Computed values

* B4P3Sb (space group P3m1, #156): GGA-PBEsol frequency of the lowest Γ-point optical mode (negative values denote imaginary frequencies) 104.2 cm^-1
* CsI2 (space group I4/mmm, #139): r2SCAN+rVV10 Cs 5p electron count per atom (filled states) 6.0, centre of gravity of the occupied Cs 5p states with respect to the top of the valence band -7.49 eV, I 5p electron count per atom (filled states) 5.4, centre of gravity of the occupied I 5p states with respect to the top of the valence band -1.35 eV
* RhCr2RbO8 (space group C2/m, #12): r2SCAN meta-GGA E_hull 0.0 meV per atom, cohesive energy 4.74 eV/atom, density 3.75 g/cm^3
* orthorhombic perovskite NaMgF3 (001) covered by cubic AlP (110): r2SCAN+rVV10 ideal work of separation 1.28 J/m², closest atomic contact across the interface 1.81 Å, interfacial dipole energy 1.76 eV
* ZnRh3V2 (space group P4/mmm, #123): r2SCAN meta-GGA unscreened plasma energy of the conduction electrons 4.74 eV, unscreened plasma energy (minimum over polarisation directions) 3.61 eV, energy of the lowest-lying plasmon 12.08 eV, plasmonic figure of merit −ε′/ε″ at 633 nm 0.13, solar absorptance of an opaque sample 35 %, VLT (10 nm film) 13 %
* Cr3AlC2 (space group P63/mmc): r2SCAN meta-GGA density 5.26 g/cm^3, energy above the convex hull of competing phases 24 meV per atom, cohesive energy 4.93 eV/atom, density of states at the Fermi level 0.59 per eV per atom
* Nb4MgO10 (space group P1, #1), electron transport: HSE06+SOC peak relaxation-time-normalized power factor at 300 K 13 ×10¹⁰ W/(m K² s), peak relaxation-time-normalized power factor at 600 K 26 ×10¹⁰ W/(m K² s), peak relaxation-time-normalized power factor at 900 K 36 ×10¹⁰ W/(m K² s)
* Mo2Nb2Zr (001) surface (space group Cmcm, #63), 4.7 Å slab: GGA-PBEsol work function 4.36 eV
* Ga3LaCaOS6 (space group P2_1, #4): r2SCAN meta-GGA (remark: signs depend on the cell's orientation) r41^el -0.74 pm/V, r63^el -0.69 pm/V, r52^el -0.69 pm/V, r32^el -0.16 pm/V, r22^el 0.04 pm/V, r12^el -0.05 pm/V
* hexagonal Co (0001)/rhombohedral CsICl2 (12-32) interface: r2SCAN+rVV10 with HSE06 band edges (remark: this method failed a lab check: a barrier's change between two metals on one substrate) n-type Schottky barrier height 0.85 eV, p-type Schottky barrier height 2.35 eV
* Fe4TaHf (space group F-43m, #216): r2SCAN meta-GGA fractional change in magnetic moment per fractional change in volume 1.27, bulk modulus of elasticity 178 GPa
* Pt3Pd2V3 (space group Immm, #71): r2SCAN meta-GGA modulus of rigidity 94.6 GPa, modulus of elasticity in tension 245 GPa, negative ratio of transverse to axial strain 0.29, density 13.5 g/cm^3, bulk modulus of elasticity 197 GPa, universal elastic anisotropy (A_U) 0.68
* LiOsF6 (space group R-3): r2SCAN meta-GGA 11 component of the elastic stiffness tensor in Voigt notation 36.7 GPa, 12 component of the elastic stiffness tensor in Voigt notation -3.8 GPa, 13 component of the elastic stiffness tensor in Voigt notation 15.1 GPa, 33 component of the elastic stiffness tensor in Voigt notation 58.7 GPa, 44 component of the elastic stiffness tensor in Voigt notation 24.6 GPa, 14 component of the elastic stiffness tensor in Voigt notation -7.6 GPa
* AlIn3Cu4Se8 (space group P1, #1): r2SCAN shifted to the HSE06 gap RI at 589 nm (vibration direction 33° from b) 3.07, principal index of refraction at λ = 589 nm with vibration direction 42° from c 3.13, 589 nm refractive index along an indicatrix axis inclined at 9° to a 3.13
* Mn3IrGe (space group P213): r2SCAN meta-GGA (remark: metallic, and in good metals electrons carry most of the heat) B/G 2.09, compressional wave velocity 4.78 km/s, v_t 2.58 km/s, mean sound speed 2.88 km/s, characteristic Debye temperature Θ 351 K, κ_L,min 0.93 W/m·K
* FeTlO2 (space group R32, #155): r2SCAN+U modulus of rigidity 27 GPa, modulus of elasticity in tension 70 GPa
* 2D heterostructure WSi2N4/SnSb2Te4: HSE06 with r2SCAN's spin-orbit shift calculated bandgap of SnSb2Te4 0.585 eV, calculated bandgap of WSi2N4 2.730 eV
* VNbS5 (space group P2_1/m, #11): r2SCAN+rVV10 plasma frequency 1.91 eV, rms Fermi velocity ⟨v_F²⟩^(1/2) 3.13 ×10⁵ m/s, electrical resistivity times electron MFP 48.5 ×10⁻¹⁶ Ω m², ω_p,min 0.28 eV, ω_p,max 3.22 eV, electrical resistivity times electron mean free path (ρ·λ) for transport along the best axis 17.3 ×10⁻¹⁶ Ω m²
* Nb2CoMg2O8 (space group C2/c, #15): r2SCAN+U phonon free energy at 50 K 71 meV per atom, phonon free energy at 100 K 70 meV per atom, phonon free energy at 200 K 63 meV per atom, phonon free energy at 298 K 48 meV per atom, phonon free energy at 600 K -30 meV per atom, phonon free energy at 1000 K -190 meV per atom
* CrOCl (space group Pmmn), at 600 K: r2SCAN+U+rVV10 phonon frequency below which 50% of the heat is carried for a grain size of 100 nm 144 cm^-1, phonon frequency below which 90% of the heat is carried for a grain size of 100 nm 378 cm^-1
* Li7TaO6 (space group R3), at 300 K: r2SCAN meta-GGA phonon frequency at which cumulative κ_lat reaches 50% of the total 66 cm^-1, phonon frequency at which cumulative κ_lat reaches 90% of the total 123 cm^-1
* Pnma SrNbO3(100) on P-4m2 Si3Ge(112) [diamond structure (110)]: r2SCAN+rVV10 (remark: this method failed a lab check: work of separation) ideal work of separation 2.09 J/m²
* Sn2GaFe3 (space group P6/mmm, #191): r2SCAN meta-GGA total DOS at the Fermi energy calculated with SOC 0.31 per eV per atom
* InMg2CuS4 (space group I-42m, #121), lithium on the magnesium site: r2SCAN with HSE06 band edges (remark: further charges may be stable) ZPL of the conduction-band-to-defect transition (initial charge state 0) 1.80 eV, relaxation energy for electron capture in charge state 0 0.12 eV, vertical emission energy for radiative electron capture by the 0 state 1.68 eV, PL band width W(300 K) for electron capture by the 0 state 0.18 eV
* Hf0.8Al0.2O1.16N0.5/4H-SiC heterojunction: r2SCAN meta-GGA (remark: a learned potential made the glass) gate dielectric density 8.58 g/cm^3, electronic dielectric constant of the gate insulator 4.80
* PtZr3N (space group Cmcm, #63): r2SCAN meta-GGA worst-axis ρ_0λ 21.6 ×10⁻¹⁶ Ω m²
* Ti2Cu3 (space group P4/nmm), (101) surface, ending in TiCu over TiCu and 2 Cu: r2SCAN meta-GGA surface energy γ 2.33 J/m²
* RhPtF6 (space group P-1, #2), 600 K: r2SCAN meta-GGA lattice thermal conductivity κ_L in the a direction 5.2 W/m·K, κ_L,b 4.3 W/m·K, κ_ph ∥ c 6.4 W/m·K
* SrAg2Sb2 (space group P4/nmm): r2SCAN+rVV10 plasma frequency 4.37 eV, rms Fermi velocity ⟨v_F²⟩^(1/2) 8.70 ×10⁵ m/s, electrical resistivity times electron MFP 23.5 ×10⁻¹⁶ Ω m², ω_p,min 1.54 eV, ω_p,max 5.24 eV, electrical resistivity times electron mean free path (ρ·λ) for transport along the best axis 16.6 ×10⁻¹⁶ Ω m²
* CaSb2 (10-2) surface (space group P2_1/m, #11), outermost layer Sb, subsurface Sb and Ca: r2SCAN+rVV10 azimuthally averaged tensile surface stress 0.7 N/m
* Ag3Na3Sb2 (space group R-3m, #166): r2SCAN meta-GGA density 5.106 g/cm^3, average nearest-neighbour interatomic distance 2.972 Å, a-axis lattice constant 5.700 Å, cell length c 22.06 Å, average first-shell bond length around the Na site 3.605 Å
* WCa3O6 (space group C2/m, #12), uniaxial [100] strain of -3%: PET-MAD-S 1.6+D3(BJ) (machine-learned potential) strain energy 7.205 meV per atom, uniaxial tensile stress (negative in compression) -5.937 GPa